## orthorhombic PtGe(101) on a trigonal Ge2Sb2Te5(0001) substrate
r2SCAN+rVV10 results
shortest film–substrate distance: 2.67 Å
dipole potential step across the interface: 0.55 eV

## Mg2CdO3 (P-3m1), free carriers (electrons)
r2SCAN+SOC results
thermopower S with 1e+18 carriers/cm³ at 600 K: -441 uV/K
thermopower S with 1e+19 carriers/cm³ at 600 K: -248 uV/K
thermopower S with 1e+20 carriers/cm³ at 600 K: -91 uV/K

## La2Se3 (P-3m1)
LDA results
lowest optical phonon frequency at Γ (imaginary shown as negative): 70.84 cm^-1
average high-frequency dielectric constant: 8.814
mean long-wavelength refractive index: 2.969
birefringence n_∥ − n_⊥ relative to the optic axis: -0.018

## Sr4Pd3Au (Pmm2)
r2SCAN results
calculated band gap in the presence of spin-orbit coupling: 0.00 eV

## Mg3CuTi4N8 (P1)
PET-MAD-S 1.6 (machine-learned potential) results
remark: without LO-TO splitting
top zone-centre optical mode: 729 cm^-1

## Ba4Fe3O10 (Cmce)
r2SCAN+U results
magnetic moment: 0.35 μB/atom

## Y2ZnAl3 (Fmmm)
r2SCAN results
4d-projected local density of states at the Fermi level per eV per yttrium atom: 0.81
3d-projected local density of states at the Fermi level per eV per zinc atom: 0.015
3p-projected local density of states at the Fermi level per eV per aluminum atom: 0.24

## K2Nd2IrO7 (R-3c)
r2SCAN results
E_f: -2.29 eV per atom

## burpalite (Na2CaZrSi2O7F2), Li substitutional on Ca, in the growth that favours it most
r2SCAN with HSE06 band edges results
remark: further charges may be stable
midgap formation energy: 0.22 eV

## Ti2CuGa3 (Cm)
r2SCAN results
density of states at the Fermi energy: 0.34 per eV per atom

## Ag6HgF12 (R-3)
HSE06 results
calculated bandgap energy: 0.00 eV

## C16H17NO2 (P-1)
r2SCAN+rVV10 results
volume: 8.5 Å³ per atom

## HfTi2SnC (P4/mmm)
r2SCAN results
modulus of the titanium nuclear quadrupole coupling e²Qq/h: 70.6 MHz
highest zero-field quadrupole resonance frequency of the Ti nuclei: 15.0 MHz
tin electric field gradient (V_zz): 5.51 ×10²¹ V/m²
quadrupole asymmetry parameter for tin: 0.11
carbon electric field gradient (V_zz): 0.62 ×10²¹ V/m²
quadrupole asymmetry parameter for carbon: 0.07

## orthorhombic Sr2Sn(001)/tetragonal AgAlS2(110) heterostructure
r2SCAN+rVV10 with HSE06 band edges results
VBO (Sr2Sn relative to AgAlS2): 2.68 eV
CBO (Sr2Sn relative to AgAlS2): 0.01 eV

## Ni2Ge3 (Pnma)
r2SCAN results
dip position in the reflection spectrum: 500 nm
reflectivity at the bottom of the spectral dip: 55 %

## Y3Pd4Al7 (C2/m)
r2SCAN results
optical absorption per unit volume of a small spherical particle in water between 400 and 700 nm: 21 μm²/μm³
optical absorption per unit volume of a small spherical particle in water between 700 and 1350 nm: 4.5 μm²/μm³